At the DFT-HSE06 level, Hg1 Mg1 Se2 Te2 Zn2 in No. 1 shows a shear modulus (Hill average) of 20.12 GPa, a Young's modulus (Hill average) of 53.01 GPa, an energy of mixing from MgHgZn2Te4 and MgHgZn2Se4 in the I-4 structure of 10.18 meV/atom, a Poisson's ratio (Hill average) of 0.318, a longitudinal speed of sound in a polycrystal of 3.657 km/s and a transverse speed of sound in a polycrystal of 1.891 km/s.
At the DFT-r2SCAN level, Au1 Ge3 Pd4 Sr2 in No. 115 shows a colour CIELAB (L*) of 80, a colour CIELAB (a*) of 3, a colour CIELAB (b*) of 10 and a colour CIELAB (C*) of 11.
At the DFT-r2SCAN level, W2Ga2Al2Si in C2/m shows a bulk modulus of 170 GPa.
At the DFT-HSE06 level, Ge1 Ir1 La1 in No. 129 shows a lowest optical phonon at the zone centre (negative if imaginary) of 105.0 cm⁻¹.